Calculated properties

r2SCAN+rVV10 shifted to the HSE06 gap run on C24H22Cu2I2N4 in P-1, no. 2 finished: refractive index at 589 nm nearly normal to the bc plane = 1.77, refractive index at 589 nm in a direction 54° from the b axis = 1.92, principal refractive index at 589 nm (axis inclined 31° to c) = 2.06
r2SCAN+rVV10 shifted to the HSE06 gap run on GaTeI7 in Pc, no. 7 finished: refractive index at 589 nm nearly normal to the ab plane = 2.67, real part of the refractive index at 589 nm with the electric field 5° off the a axis = 2.81, refractive index n along [010] at λ = 589 nm = 2.85
r2SCAN+U shifted to the HSE06 gap run on Mn2FeGaO6 (manganese iron gallium oxide) in P1, no. 1 finished: refractive index at 589 nm in a direction 39° from the b axis = 2.50, principal refractive index at 589 nm (axis inclined 33° to c) = 2.61, real part of the refractive index at 589 nm with the electric field 6° off the a axis = 2.92
r2SCAN+rVV10 shifted to the HSE06 gap run on MgAl2H8 in P-3m1 finished: real part of the refractive index at 589 nm with the electric field perpendicular to c = 1.72, refractive index at 589 nm for light polarized along c = 1.70